[r2SCAN] erbium palladium phosphide (ErPdP) (Pnma, #62): unit cell volume = 209.3 Å³, number of atoms in the cell = 12
[OFR2] CaNbO3 (I4/mcm): unit cell volume (Z = 4) = 244.4 Å³
[HSE06] lanthanum orthotantalate (Pbca, #61): unit cell volume = 663.8 Å³, number of atoms in the cell = 48
[HSE06] Ca2Mg2(CN2)N2 (Pnma, #62): cell volume V = 502.9 Å³, number of formula units Z = 4
[PBEsol] CuIr3 intermetallic (Pm-3m, #221): conventional cell volume = 54.41 Å³, number of formula units Z = 1
[r2SCAN] hcp calcium metal: cell volume V (2 atoms) = 87.01 Å³
[PET-OMat-S (machine-learned potential)] AgCu7 intermetallic (P4/mmm, #123): unit cell volume = 100.6 Å³, number of formula units Z = 1
[r2SCAN] Ga4SbAsBi2 (I-4, #82): unit cell volume = 458.4 Å³, number of formula units Z = 2, volume per atom = 28.65 Å³
[r2SCAN] Pt5HgZn4 intermetallic (P4/mmm, #123): volume of the conventional unit cell = 296.6 Å³, number of formula units Z = 2
[r2SCAN+D3(BJ)] Mg3Ga3Si2TaO14 (P321, #150): cell volume (23 atoms) = 250.6 Å³
[PET-OMat-S (machine-learned potential)] Heusler Rh2CuSn (Fm-3m, #225): unit cell volume (16 atoms) = 239.7 Å³
[r2SCAN] Th2PNF2 (P4/nmm, #129): cell volume V (12 atoms) = 209.9 Å³, volume per atom = 17.49 Å³
[PBEsol] stannite-type Cu2CdSiTe4: unit cell volume (Z = 2) = 437.7 Å³
[MACE-MPA-0 (machine-learned potential)] SrPbHfTiO6 (Pmmm, #47): unit cell volume = 133.4 Å³, number of formula units Z = 1, volume per atom = 13.34 Å³
[MACE-MPA-0 (machine-learned potential)] lead aluminum titanium oxide (PbAl2TiO6) (C2/c, #15): cell volume V = 554.2 Å³, number of formula units Z = 4
[r2SCAN] MnAu2Sn3 (R-3c): unit cell volume (hexagonal axes, 36 atoms) = 803.5 Å³